CsSr2As (space group R-3m) was studied in r2SCAN+rVV10, harmonic, where its band-edge frequency ratio f_upper/f_lower of the first phononic bandgap calculated with r2SCAN (1 if no gap exists) equals 1.17, its zero-point energy (r2SCAN) equals 16.0 meV atom⁻¹ and its vibrational entropy S_vib at 298 K (r2SCAN) equals 209.2 J/(mol K).
Zr5ZnSb2 (space group I4/mcm) was studied in r2SCAN, harmonic, where its band-edge frequency ratio f_upper/f_lower of the first phononic bandgap calculated with r2SCAN (1 if no gap exists) equals 1, its zero-point energy (r2SCAN) equals 27.6 meV atom⁻¹ and its vibrational entropy S_vib at 298 K (r2SCAN) equals 282.4 J/(mol K).
Within r2SCAN+rVV10, harmonic, Hg2CdS3 (space group Cc) is found to have a band-edge frequency ratio f_upper/f_lower of the first phononic bandgap calculated with r2SCAN (1 if no gap exists) of 1.57, a zero-point energy (r2SCAN) of 29.1 meV atom⁻¹ and a vibrational entropy S_vib at 298 K (r2SCAN) of 254.4 J/(mol K).
RuTaO4 (space group I41md) was studied in r2SCAN, harmonic, where its band-edge frequency ratio f_upper/f_lower of the first phononic bandgap calculated with r2SCAN (1 if no gap exists) equals 1.01, its zero-point energy (r2SCAN) equals 70.7 meV atom⁻¹ and its vibrational entropy S_vib at 298 K (r2SCAN) equals 108.6 J/(mol K).
Ra2Zr6N9 (space group P-31m) was studied in r2SCAN, harmonic, where its band-edge frequency ratio f_upper/f_lower of the first phononic bandgap calculated with r2SCAN (1 if no gap exists) equals 1, its zero-point energy (r2SCAN) equals 59.8 meV atom⁻¹ and its vibrational entropy S_vib at 298 K (r2SCAN) equals 369 J/(mol K).
Within r2SCAN, harmonic, LiLaYAuO6 (space group P21) (element: Au) is found to have a band-edge frequency ratio f_upper/f_lower of the first phononic bandgap calculated with r2SCAN (1 if no gap exists) of 1.03, a zero-point energy (r2SCAN) of 61.6 meV atom⁻¹, a vibrational entropy S_vib at 298 K (r2SCAN) of 206 J/(mol K), an average vibrational frequency of Au (r2SCAN) of 203 cm^-1, a r²SCAN average force constant of gold of 781 N/m and a r2SCAN rms vibrational amplitude of Au per Cartesian direction at 0 K of 0.0258 angstrom.
Within r2SCAN, harmonic, Ti2O3 (space group Immm) is found to have a band-edge frequency ratio f_upper/f_lower of the first phononic bandgap calculated with r2SCAN (1 if no gap exists) of 1, a zero-point energy (r2SCAN) of 67.1 meV atom⁻¹ and a vibrational entropy S_vib at 298 K (r2SCAN) of 85.0 J/(mol K). Experiment gives Ti2O3 (R-3c) a standard entropy of 18.8 cal/(mol K) (298 K).
In5S7 (space group C2/m) was studied in r2SCAN, harmonic, where its band-edge frequency ratio f_upper/f_lower of the first phononic bandgap calculated with r2SCAN (1 if no gap exists) equals 1, its zero-point energy (r2SCAN) equals 31.9 meV atom⁻¹ and its vibrational entropy S_vib at 298 K (r2SCAN) equals 416 J/(mol K).
Within harmonic phonons (r2SCAN, with PBEsol+U's Born charges), NiGa12O19 (space group R-3) is found to have a band-edge frequency ratio f_upper/f_lower of the first phononic bandgap calculated with r2SCAN (1 if no gap exists) of 1.02, a zero-point energy (r2SCAN) of 72.2 meV atom⁻¹, a vibrational entropy S_vib at 298 K (r2SCAN) of 554 J/(mol K) and a harmonic phonon specific heat Cph at 298 K using the r2SCAN functional of 586 J/(mol K).
IrSb2 (space group Pa-3) was studied in r2SCAN, harmonic, where its band-edge frequency ratio f_upper/f_lower of the first phononic bandgap calculated with r2SCAN (1 if no gap exists) equals 1, its zero-point energy (r2SCAN) equals 23.1 meV atom⁻¹ and its vibrational entropy S_vib at 298 K (r2SCAN) equals 119.4 J/(mol K).
zinc-blende boron phosphide (BP) (space group F-43m) was studied in r2SCAN, harmonic, where its band-edge frequency ratio f_upper/f_lower of the first phononic bandgap calculated with r2SCAN (1 if no gap exists) equals 1.25, its zero-point energy (r2SCAN) equals 102.5 meV atom⁻¹ and its vibrational entropy S_vib at 298 K (r2SCAN) equals 19.2 J/(mol K). In experiments on it, the standard entropy is 6.4 cal/(mol K) (cubic, 298 K).
Within harmonic phonons (r2SCAN, with PBEsol+U's Born charges), Ca4AgO5 (space group C2/m) is found to have a band-edge frequency ratio f_upper/f_lower of the first phononic bandgap calculated with r2SCAN (1 if no gap exists) of 1, a zero-point energy (r2SCAN) of 52.7 meV atom⁻¹, a vibrational entropy S_vib at 298 K (r2SCAN) of 215 J/(mol K) and a harmonic phonon specific heat Cph at 298 K using the r2SCAN functional of 211 J/(mol K).